formula; symmetry; theory; result
Se8Zr5; Cm, #8; r²SCAN+rVV10; "plasma frequency 2.30 eV; rms Fermi velocity 3.31 ×10⁵ m/s; resistivity times mean free path 31.9 ×10⁻¹⁶ Ω m²; lowest plasma frequency 0.39 eV; highest plasma frequency 2.82 eV; resistivity times mean free path along best axis 20.4 ×10⁻¹⁶ Ω m²"
Hf3NZr; Immm, #71; r2SCAN meta-GGA; "plasma frequency 3.25 eV; rms Fermi velocity 2.84 ×10⁵ m/s; resistivity times mean free path 14.4 ×10⁻¹⁶ Ω m²; lowest plasma frequency 3.18 eV; highest plasma frequency 3.34 eV; resistivity times mean free path along best axis 13.9 ×10⁻¹⁶ Ω m²"
BeCeCsSe4; P2_1/m, #11; r²SCAN+rVV10; "plasma frequency 2.36 eV; rms Fermi velocity 3.68 ×10⁵ m/s; resistivity times mean free path 65.7 ×10⁻¹⁶ Ω m²; lowest plasma frequency 0.06 eV; highest plasma frequency 4.08 eV; resistivity times mean free path along best axis 22.2 ×10⁻¹⁶ Ω m²"
Ba2Pt3RhO12; R-3m; r2SCAN meta-GGA; "plasma frequency 1.74 eV; rms Fermi velocity 2.45 ×10⁵ m/s; resistivity times mean free path 42.7 ×10⁻¹⁶ Ω m²; lowest plasma frequency 1.65 eV; highest plasma frequency 1.78 eV; resistivity times mean free path along best axis 41.0 ×10⁻¹⁶ Ω m²"
HfIrMgRh; F-43m, #216; r2SCAN meta-GGA; "plasma frequency 2.43 eV; rms Fermi velocity 5.23 ×10⁵ m/s; resistivity times mean free path 47.2 ×10⁻¹⁶ Ω m²"
Bi6Ca5Sn2; Pbam, #55; r²SCAN+rVV10; "plasma frequency 0.23 eV; rms Fermi velocity 2.46 ×10⁵ m/s; lowest plasma frequency 0.19 eV; highest plasma frequency 0.28 eV"
Cr4MoZr; F-43m, #216; r2SCAN meta-GGA; "plasma frequency 2.86 eV; rms Fermi velocity 2.29 ×10⁵ m/s; resistivity times mean free path 14.7 ×10⁻¹⁶ Ω m²"
Ag3Br7Mn; Cm, #8; r²SCAN+U+rVV10; "plasma frequency 1.02 eV; rms Fermi velocity 1.48 ×10⁵ m/s; resistivity times mean free path 75.5 ×10⁻¹⁶ Ω m²; lowest plasma frequency 0.91 eV; highest plasma frequency 1.16 eV; resistivity times mean free path along best axis 59.9 ×10⁻¹⁶ Ω m²"